{"formula": "half-Heusler HfRhSb", "sg": "F4̄3m", "case": "negative charge carriers (e⁻)", "xc": "HSE06 + SOC", "(S²σ/τ)_max at T = 300 K [×10¹⁰ W/(m K² s)]": 21, "(S²σ/τ)_max at T = 600 K [×10¹⁰ W/(m K² s)]": 59, "(S²σ/τ)_max at T = 900 K [×10¹⁰ W/(m K² s)]": 99}
{"formula": "ordered NiTe₀.₂₅S₀.₇₅", "sg": "Pm", "case": "+0.75% axial strain in the [100] direction", "xc": "r2SCAN+rVV10", "remark": "without LO-TO splitting", "maximum zone-center phonon frequency (no LO-TO splitting) [cm-1]": 362}